Computed values

We ran GGA-PBEsol on Hf₂CSb (P6₃/mmc) and found that its enthalpy of formation is -0.8 eV per atom. We ran r²SCAN+U on Co2PaOsO8 (Cmmm) and found that its cobalt electric field gradient (V_zz) is -9.29 ×10²¹ V/m², its EFG asymmetry parameter η at the Co site is 0.44, its size of the Co NMR quadrupolar coupling C_Q is 94.3 MHz and its highest Co NQR frequency is 19.8 MHz. We ran r²SCAN+rVV10 on CaCeAs₂ (R-3m) and found that its Ce 5d electron count per atom (filled states) is 2.3, its Ce 4f electron count per atom (filled states) is 1.0, its centre of gravity of the occupied Ce 4f states with respect to the top of the valence band is -0.50 eV, its As 4s electron count per atom (filled states) is 1.6, its centre of gravity of the occupied As 4s states with respect to the top of the valence band is -9.33 eV and its As 4p electron count per atom (filled states) is 4.1. When MgMnF4 (P21/c) is calculated with r²SCAN+U, the square root of the a-axis mean-square displacement of F at 298 K is 0.106 Å, the r.m.s. amplitude of vibration of fluorine parallel to the b axis at 298 K is 0.111 Å and the rms displacement of F along c at 298 K is 0.106 Å. We ran r²SCAN on Ti6ZnSn (Pm-3) and found that its theoretical density is 5.73 g cm⁻³, its E_hull (compound itself excluded from the hull) is 35 meV/atom, its crystal binding energy relative to isolated atoms is 4.31 eV per atom and its DOS(E_F) is 1.06 per eV per atom. We ran HSE06 + SOC on holes in Ba₄Hf₃O₁₀ (I4/mmm) and found that its absolute Seebeck coefficient S(T = 900 K) at doping level N = 1e+18 cm⁻³ is 853 μV K⁻¹, its absolute Seebeck coefficient S(T = 900 K) at doping level N = 1e+19 cm⁻³ is 655 μV K⁻¹, its absolute Seebeck coefficient S(T = 900 K) at doping level N = 1e+20 cm⁻³ is 457 μV K⁻¹ and its absolute Seebeck coefficient S(T = 900 K) at doping level N = 1e+21 cm⁻³ is 259 μV K⁻¹. When (TeCl₃)(AsF₆) (P2₁/c) is calculated with r²SCAN+rVV10, the energy above the ground-state hull is 0.0 meV/atom, the crystal binding energy relative to isolated atoms is 3.16 eV per atom, the theoretical density is 3.40 g cm⁻³ and the spin-orbit-corrected formation energy per atom is -1.810 eV per atom. When the (001) surface plane of Cs(NH₃)OH (P2₁/c) (H (out of CsH₂) termination above H, N, half a layer of H, N, H, Cs, half a layer of H, H, CsH (out of CsH₂) and H, from the bulk band edges) is calculated with HSE, the E_vac − E_VBM is 5.2 eV. When Sr₂Pt₄ZnSb₃ (P-4m2) is calculated with r²SCAN, the cell volume per atom is 22 A^3/atom. We ran r²SCAN on Hf₂CoGe₂ (C2/m) and found that its Bader partial charge averaged over Hf sites is 1.50 e, its Bader partial charge averaged over Co sites is -0.85 e and its Bader partial charge averaged over Ge sites is -1.08 e. We ran r²SCAN+rVV10 on IrAsS4 (C2/m) and found that its largest phonon frequency in the Brillouin zone is 389 cm⁻¹, its average phonon frequency is 252 cm⁻¹, its Debye temperature Θ_D based on the mean phonon frequency ⟨ω⟩ is 483 K, its max. phononic bandgap width is 0 cm⁻¹, its zero-point vibrational energy (ZPVE) is 46.8 meV/atom and its c_v at 298 K is 0.331 J/(g K). We ran HSE on the Mg_Nd defect in NdCuS₂ (P2₁/c) (remark: 4f levels left out) and found that its transition level ε(+/-) measured from the VBM is 0.19 eV and its transition level ε(+/-) measured down from the CBM is 1.87 eV. We ran r²SCAN on TiNb14Pt (Cmmm) and found that its ⟨V_Bader⟩(Ti) is 11.8 Å3, its ⟨V_Bader⟩(Nb) is 17.7 Å3 and its ⟨V_Bader⟩(Pt) is 23.9 Å3. When interstitial H in 2H-WSeS (P63mc) is calculated with the study of a defect in HSE06 (with r²SCAN+rVV10's lattice and size correction), the donor level below the CBM (HSE06) is 0.37 eV, the HSE06 defect acceptor level above the VBM is 1.36 eV, the min(E_T − E_V, E_C − E_T) for the deepest defect level in HSE06 is 0.37 eV and the HSE06 formation energy of H_i⁺ at the VBM (H₂ gas reference) is 1.34 eV. When nickel monosilicide (Pmmm) is calculated with SevenNet-l3i5 (machine-learned potential) (remark: doubtful), the energy difference ΔE with respect to the Pmmn ordered configuration is 147.3 meV/atom. We ran r²SCAN+rVV10 on Ba₄AgZn (P4/mmm) and found that its Bader partial charge averaged over Ba sites is 0.73 e, its Bader partial charge averaged over Ag sites is -1.49 e and its Bader partial charge averaged over Zn sites is -1.44 e. We ran r²SCAN on Mg₃TiRh₄ (R-3m) and found that its N_3d(E_F) of Ti in states/(eV·Ti atom) is 0.44 and its N_4d(E_F) of Rh in states/(eV·Rh atom) is 0.42. We ran r²SCAN+U on TlGa₂NpBr₆ (P2₁/c) and found that its magnetisation μ_0M is 0.13 T. When CaMgAuIn (Cmc2₁) is calculated with r²SCAN, the ⟨V_Bader⟩(Ca) is 15.2 Å3, the ⟨V_Bader⟩(Mg) is 8.6 Å3, the ⟨V_Bader⟩(Au) is 36.5 Å3 and the ⟨V_Bader⟩(In) is 33.4 Å3. When maricite-type sodium nickel phosphate is calculated with r²SCAN+U, the energy above the ground-state hull is 0.0 meV/atom and the theoretical density is 3.99 g cm⁻³. When La₈Ag₂Ga (C2/m) is calculated with r²SCAN, the width of the energy range where the principal components of Re ε differ in sign is 0.00 eV and the mean interband ε″ (800–2500 nm) is 53. When BaZn₂AgSi (I4mm) is calculated with PET-OMAD-S (machine-learned potential), the incompressibility is 56 GPa. We ran r²SCAN+rVV10 with HSE06 band edges on La₂SiO₅(100) [P2₁/c] covered by ZnCN₂(110) [I-42d] and found that its valence band lineup (ZnCN₂ measured from La₂SiO₅) is 0.50 eV and its conduction band lineup (ZnCN₂ measured from La₂SiO₅) is -0.82 eV. When Ga2Te3 (Imm2) is calculated with r²SCAN+rVV10, the incompressibility is 30 GPa.